First-principles data

When Hf4N (Cmce) (under 2.5 GPa pressure) is calculated with DFT (r2SCAN), the computed Eg is 0.00 eV.
When SrScSb (I4/mmm) is calculated with r²SCAN+rVV10, the Sc–Sb nearest-neighbor distance is 3.09 Å and the Sr–Sb nearest-neighbor distance is 3.38 Å.
When Na2Cu2TeO6 (C2/m) (at T = 300 K) is calculated with DFT (r2SCAN), the κph ∥ a is 6.4 W/mK, the lattice thermal conductivity κl in the b direction is 11 W/mK and the lattice thermal conductivity κl in the c direction is 4.1 W/mK.
When La2PdAgZn4 (Amm2) is calculated with DFT (r2SCAN), the unscreened Drude ħω_p is 3.69 eV, the minimum principal-axis bare plasma energy ħω_p,min is 3.01 eV, the energy of the lowest plasmon mode is 12.05 eV, the localised surface plasmon Q factor (−ε1/ε2) for 633 nm light is 0.12, the αs (opaque sample) is 38 % and the fraction of daylight transmitted by a 10-nm-thick film is 24 %.